Formula  Space group  Functional  Remark  Result
In$_{4}$As$_{3}$Bi  P$\bar{4}$3m  r2SCAN  -  volume of the conventional unit cell 246.7 Å³; number of formula units Z 1
Se2S  P21/c  r2SCAN  -  cell volume 364.4 Å³; number of formula units Z 4
BeCaSiO$_{4}$  I$\bar{4}$  HSE06  -  unit cell volume 167.3 Å³; number of atoms in the cell 14
MgThN2  P3m1  r2SCAN+rVV10  -  cell volume V (Z = 1) 64.56 Å³; volume per atom 16.14 Å³
RhBi$_{7}$Sb$_{24}$S$_{48}$  Cm  r2SCAN+rVV10  -  unit cell volume (160 atoms) 3963 Å³
AuNaF$_{4}$  I4/mcm  r2SCAN  -  unit cell volume 328.9 Å³; number of formula units Z 4
ZnMoO4  I41/a  PBEsol  -  unit cell volume 263.5 Å³; number of atoms in the cell 24
Sn$_{3}$Si$_{4}$Ge$_{7}$  R3m  r2SCAN  -  unit-cell volume (hexagonal axes) 1024 Å³; number of atoms in the cell 42
Sc3Ag3CrSe8  R-3m  PET-OMat-S (machine-learned potential)  -  unit cell volume (hexagonal axes) 1035 Å³; number of atoms in the cell 45; volume per atom 23.00 Å³
KNpO$_{11}$N$_{3}$  C2/c  r2SCAN+U  -  volume of the unit cell (64 atoms) 914.6 Å³
Ge$_{2}$Te$_{3}$  P$\bar{3}$1m  HSEsol  -  unit cell volume (Z = 2) 284.8 Å³; volume per atom 28.48 Å³
Al$_{4}$Ni$_{2}$CoFeIr$_{4}$Zr$_{4}$  I$\bar{4}$2m  GAM  doubtful  unit cell volume 490.6 Å³; number of atoms in the cell 32